Computed values

* orthorhombic V12MnGa3 [Pmmm]: r2SCAN + SOC spin magnetization 0.18 T
* Ni2Rh [C2/c]: r2SCAN + SOC MAE/V 0.40 MJ/m³, magnetocrystalline anisotropy field μ₀H_A 1.2 T, magnetic hardness parameter √(K/(μ₀M_s²)) 0.82, theoretical maximum energy product 150 kJ/m³, spin magnetization 0.87 T
* Rb3TlTe4 [Immm]: r2SCAN shifted to the HSE06 gap + SOC theoretical absorption onset relative to the band gap 0.24 eV, direct absorption edge (α = 10 μm⁻¹) 1.84 eV, ideal solar conversion efficiency of a 0.5 micron thick PV cell without phonon-assisted absorption 10.0 %
* cubic perovskite BaSnO3: r2SCAN one-dimensional r.m.s. amplitude of vibration of barium atoms at 298 K 0.073 Å, one-dimensional r.m.s. amplitude of vibration of tin atoms at 298 K 0.050 Å, one-dimensional r.m.s. amplitude of vibration of oxygen atoms at 298 K 0.090 Å
* monoclinic In2Ti2O7 [C2/m], neutral O vacancy (V_O), site 8j at 0.23 0.17 0.21, O-rich: r2SCAN formation energy of the unrelaxed defect 5.25 eV, total magnetic moment change ΔM 0.0 μB
* cubic K2TaNbO6 [Fm-3m]: r2SCAN lowest q = 0 optical phonon frequency ν_opt (minus sign if imaginary) -139.1 cm⁻¹, one-third of the trace of the high-frequency dielectric tensor 5.309, long-wavelength index of refraction (isotropic average) 2.304, Δn (n_e − n_o) 0.000 [experimental value: KTa0.5Nb0.5O3 (alloy): refractive index = 2.275 (film, at 488 nm)]
* KSrHgI5 [C2/c]: r2SCAN+rVV10 ΔH_f -1.23 eV/atom
* hexagonal YMgTl [P-62m], valence-band holes: r2SCAN + SOC (remark: The undoped crystal's own electrons and holes change the coefficient by 10 μV/K or more up to 10²⁰ per cm³ at 300 K, up to 10²⁰ at 600 K and up to 10²¹ at 900 K, and the second set's often at heavier doping and lower temperature too. Those values, of which some even have their sign reversed, hang on the overlap, and on giving electrons and holes the same relaxation time. r2SCAN can close a real gap. HSE06 gives these bands no gap) maximum power factor divided by relaxation time at 300 K 3.9 ×10¹⁰ W/(m K² s), maximum power factor divided by relaxation time at 600 K 9.5 ×10¹⁰ W/(m K² s), maximum power factor divided by relaxation time at 900 K 13 ×10¹⁰ W/(m K² s)
* hexagonal BaSn3 [P63/mmc]: r2SCAN (remark: In frozen waves, with the same functional and other k-points, the mode nearest to the one at 146 cm⁻¹ lies at 132, so that frequency is doubtful) pressure coefficient of the highest-frequency mode 2.0 cm-1/GPa, Grüneisen parameter γ_i of the highest-wavenumber mode 0.50, γ_min for phonon modes with ω ≥ 50 cm-1 0.3, bulk modulus 34 GPa
* cubic Li2PtBr6 [Fm-3m]: HSE06 theoretical direct band gap 2.037 eV
* orthorhombic CaF2 [Pnma], Li substituting for Ca (Li_Ca): r2SCAN with HSE06 band edges number of unpaired electrons (q = +1) 0.00, number of unpaired electrons (q = 0) 1, number of unpaired electrons (q = -1) 0.00
* monoclinic Fe5Pd2Pt5 [C2/m]: r2SCAN μ_0M_s 1.25 T, spin polarisation at the Fermi level -50 %
* monoclinic Sr2ZnPtO6 [C2/m]: r2SCAN size of the Zn NMR quadrupolar coupling C_Q 2.11 MHz, maximum zinc nuclear quadrupole resonance (NQR) frequency 0.572 MHz
* rhombohedral K2HgNpCl6 [R3]: HSE06 theoretical direct gap E_g^dir 2.59 eV
* orthorhombic CaSc2O4 [Cmcm]: r2SCAN vibrational contribution to the free energy at 50 K 65 meV/atom, vibrational contribution to the free energy at 100 K 64 meV/atom, vibrational contribution to the free energy at 200 K 58 meV/atom, vibrational contribution to the free energy at 298 K 43 meV/atom, vibrational contribution to the free energy at 600 K -36 meV/atom, vibrational contribution to the free energy at 1000 K -198 meV/atom
* rhombohedral Mg8Ag6Sn [R-3]: r2SCAN silver 4d density of states at the Fermi energy per eV per silver atom 0.027, tin 5s density of states at the Fermi energy per eV per tin atom 0.049, tin 5p density of states at the Fermi energy per eV per tin atom 0.49
* cubic In4Ge4O13F [F-43m]: r2SCAN D_calc 6.81 g/cc, energy above the lowest-energy combination of other phases 112 meV/atom, atomisation energy per atom 4.60 eV/atom, total density of states (TDOS) at E_F 0.08 per eV per atom
* BiAlSe2 [C2/c]: r2SCAN+rVV10 Fermi-level density of states g(E_F) in the presence of SOC 0.13 per eV per atom
* monoclinic PoHgSe2 [C2/m], freestanding sheet, 1 layer: r2SCAN+D3(BJ) cleavage energy E_cl 0.49 J/m^2
* AuAlTe [C2/m]: r2SCAN + SOC (remark: The undoped crystal's own electrons and holes change the coefficient by 10 μV/K or more up to 10²⁰ per cm³ at 300 K, up to 10²⁰ at 600 K and up to 10²⁰ at 900 K, and the second set's often at heavier doping and lower temperature too. Those values, of which some even have their sign reversed, hang on the overlap, and on giving electrons and holes the same relaxation time. r2SCAN can close a real gap. HSE06 gives these bands no gap) σ/τ (undoped, best-conducting axis, 300 K) 55 ×10¹⁸ per Ω m s, σ/τ (undoped, best-conducting axis, 600 K) 60 ×10¹⁸ per Ω m s, σ/τ (undoped, best-conducting axis, 900 K) 69 ×10¹⁸ per Ω m s, undoped electrical conductivity over relaxation time along the second principal axis at 300 K 55 ×10¹⁸ per Ω m s, undoped electrical conductivity over relaxation time along the second principal axis at 600 K 58 ×10¹⁸ per Ω m s, undoped electrical conductivity over relaxation time along the second principal axis at 900 K 65 ×10¹⁸ per Ω m s
* tetragonal V5MoAl2 [I4/mmm]: r2SCAN nearest-neighbour V–Mo distance 2.60 Å, nearest-neighbour spacing d(V–V) 2.60 Å, nearest-neighbour V–Al distance 2.70 Å
* Ba2GaAsP [Pmmn], (100) surface, 6.4 Å film: WC (remark: doubtful: it includes the strain energy of another functional's geometry) surface formation energy 0.56 J/m^2
* tetragonal MnCo2Ga4 [P4/mmm]: r2SCAN nearest-neighbour Co–Ga distance 2.43 Å, nearest-neighbour Mn–Ga distance 2.57 Å
* Pb2Si4CGe5 [R3]: r2SCAN electronic density of states near the Fermi level (within about 0.4 eV) 0.273 states/eV per atom
* FeCo4Ni4 [I4/mmm]: r2SCAN shear modulus 105 GPa, Young modulus 270 GPa
* trigonal CaZn2O3 [P3m1]: rigid-ion Morse (force field) (remark: without LO-TO splitting) top zone-centre optical mode 693 cm⁻¹
* trigonal BaPbSO6 [P312]: PET-MAD-S 1.6 (machine-learned potential) bulk modulus B_0 100 GPa
* monoclinic In2Ga3PAs4 [Cm], neutral As vacancy (V_As) (next to 2 Ga and 2 In), 30-atom cell: r2SCAN+D3(BJ)-ATM total magnetic moment per cell 1 μB, maximum local spin moment 0.190 μB
* orthorhombic YAgSnS3 [Pnma]: r2SCAN hull distance 49 meV/atom, atomisation energy per atom 4.35 eV/atom, D_calc 4.73 g/cc, spin-orbit-corrected formation energy per atom -1.156 eV/atom
* rhombohedral Bi2HgSe4 [R-3m]: r2SCAN+D4 theoretical direct gap E_g^dir 0.56 eV
* monoclinic La2CdIrO6 [P21/c]: r2SCAN electric field gradient V_zz at La -10.9 ×10²¹ V/m², asymmetry parameter of the electric field gradient at La 0.19, size of the La NMR quadrupolar coupling C_Q 54.1 MHz, maximum lanthanum nuclear quadrupole resonance (NQR) frequency 11.5 MHz, electric field gradient V_zz at Cd 4.58 ×10²¹ V/m², asymmetry parameter of the electric field gradient at Cd 0.72
* Ba3NbF10 [Cmcm]: r2SCAN hole effective mass along c 27 mₑ